Simulation summary

Q: What does r2SCAN give for CuBa₂O₂Se (P4/mmm) (evaluated at temperature T = 600 K)?
A: The lattice contribution to the thermal conductivity along a within one grain of size 100 nm is 2.1 W/mK, the lattice thermal conductivity along the b axis within a single 100 nm grain is 2.1 W/mK and the c-axis lattice thermal conductivity of a single 100 nm grain is 0.92 W/mK.